Calculated properties

## ZnHg₂S₂Se [No. 5]
vdW-DF2 results
remark: doubtful: it relaxed to a cell whose proportions differ from the given one's by over 8%
unit cell volume (12 atoms): 326.3 Å³

## Bi₃SbTe₆ [No. 6]
PET-OMat-S+D3(BJ) (machine-learned potential) results
unit-cell volume (Z = 1): 333.7 Å³
volume per atom: 33.37 Å³

## Cu6AlBi [P-6m2]
SevenNet-l3i5 (machine-learned potential) results
cell volume V: 116.3 Å³
number of atoms in the cell: 8
volume per atom: 14.53 Å³

## SrSi₂ (strontium silicide) [No. 164]
r2SCAN meta-GGA results
volume of the conventional unit cell: 70.32 Å³
number of atoms in the cell: 3